SrRuIr2Ga4 (R-3m); HSE06 hybrid DFT; density of states within about 0.4 eV of the Fermi level: 0.282 states/eV per atom
Ni3Ir2Zn (P-1); r2SCAN meta-GGA; sizes of spin moments (with spin-orbit coupling, Ir): 0.37 μB; net spin moment (with spin-orbit coupling): 2.38 μB per formula unit
C8H14O8 (P-1); r2SCAN+rVV10; elastic constant (C11): 37.5 GPa; elastic constant (C12): 12.4 GPa; elastic constant (C13): 7.6 GPa; elastic constant (C22): 37.4 GPa; elastic constant (C23): 11.7 GPa; elastic constant (C33): 25.6 GPa
amorphous Fe74B18Co8; r2SCAN meta-GGA (remark: a learned potential made the glass); density: 7.473 g/cm³; mean coordination: 12.365; mean bond length: 2.486 Å; formation energy: 0.024 eV/atom
Zr2Al (I4/mcm); r2SCAN meta-GGA; resistivity times mean free path along worst axis: 15.7 ×10⁻¹⁶ Ω m²
HfPd2In (P4/mmm), +1.5% strain applied along the [100] axis; DFT-LDA; calculated band gap: 0.00 eV [measured: unstrained HfPd2In (Heusler, Fm-3m): band gap = 0 eV (a metal, no gap)]
copper niobium selenide (110)/AlInP2 (112) [zincblende (110)] junction; r2SCAN+rVV10; shortest distance across: 2.20 Å
Ru3Be on top of alumina; r2SCAN with HSE06 band edges (remark: a learned potential made the glass; doubtful); hole barrier: 4.019 eV
YPd4Sn6 (I-42m); r2SCAN meta-GGA; calculated band gap: 0.00 eV
Ba4Ti11O26 (P1); r2SCAN meta-GGA; energy of formation: -3.37 eV per atom
SnPb2O6 (C2/m); N12; volume: 14.1 Å³ per atom
Ba4Mg3Au (P4/mmm); r2SCAN meta-GGA; width of hyperbolic range: 0.00 eV; mean interband ε2 from 800 to 2500 nm: 19